DFT results

Calculations on Os3As2 (P-3m1, trigonal) with WC yield a density of states within about 0.2 eV of the Fermi level of 0.709 states/eV per atom.
With DFT (r2SCAN), we obtain for Sr4Hf3IrO12 (P-1, triclinic) a nearest neighbours (Ir–O) of 1.99 Å, a nearest neighbours (Hf–O) of 2.05 Å and a nearest neighbours (Sr–O) of 2.52 Å.